Computed values

TaZn (space group P4/nmm) by r2SCAN => unit-cell parameter a 3.413 Å, c lattice constant 5.693 Å, density ρ 12.34 g/cm³, mean nearest-neighbour (NN) spacing 2.757 Å, mean separation ⟨d⟩ between tantalum and its 10 closest neighbors 2.808 Å
tin sulfide SnS₂ (space group R3̄m), electrons by r2SCAN+SOC => largest ratio of power factor to scattering time at 300 K 15 ×10¹⁰ W/(m K² s), largest ratio of power factor to scattering time at 600 K 32 ×10¹⁰ W/(m K² s), largest ratio of power factor to scattering time at 900 K 52 ×10¹⁰ W/(m K² s)
SrGe₂P₂ (space group P4₂mc) by r2SCAN => Fröhlich coupling constant α for holes 0.660, polaron binding energy E_p (holes) 14 meV, hole effective mass including the polaron correction 0.37 m_0, mean polar LO phonon energy 21 meV
Cu3Au-type PtNi₃ by r2SCAN => formation energy -0.09 eV per atom